Simulation summary

Formula, Space group, Case, Theory, Remark, Magnetic moment [Bohr magnetons per atom]
AgNiPdO4, Imma, -, r2SCAN+U, -, 0.1
ZnInAsS, R3m, -, HSE06+D3, -, 0.0
CoRhRu, "P3m1, No. 156", -, DFT (r2SCAN), -, 0.8
Ca3Li4Si2N6, "C2/m, No. 12", -, DFT (r2SCAN), -, 0.0
Ti2F13, "P-1, No. 2", -, r2SCAN+rVV10, -, 0.1
Mn2Ti3O8, C2/m, -, r2SCAN+U, -, 0.0
FeMnSb, "F-43m, No. 216", -, DFT (r2SCAN), -, 0.7
Zr2Cr2AlC3, P63/mmc, -, EV93, -, 0.4
AlCsGeO4, "P2_1, No. 4", -, DFT (r2SCAN), -, 0.0
AuTiZr2, "Ama2, No. 40", -, DFT (r2SCAN), -, 0.0
Co4U3Ge7, "I4/mmm, No. 139", -, DFT (r2SCAN), -, 0.1
Ag2Zn5V, "I4/mmm, No. 139", -, hybrid DFT (HSE06), -, 0.2
MnCaRb2Cl6, "Fm-3m, No. 225", -, r2SCAN+U+rVV10, -, 0.0
CuCoScSi2, "I-4m2, No. 119", -, DFT (r2SCAN), -, 0.3
CrAu2O2, "P-3m1, No. 164", "+1% biaxial strain in the (0001) plane, other dimensions held", AM05, "doubtful: the k-mesh, or the interpolation on it, may be too coarse", 0.5
ZnNi7Sb2, "I4/mmm, No. 139", -, DFT (r2SCAN), -, 0.0
C18H14MnN8O4, P-1, -, r2SCAN+rVV10, -, 0.1
Cs3RbPb5PoC4O12F4, "R3m, No. 160", -, DFT (r2SCAN), -, 0.0
Pt7Ni4Cr, "P-1, No. 2", -, DFT (r2SCAN), -, 0.2
Al3MnMg2, "Ama2, No. 40", -, DFT (r2SCAN), -, 0.0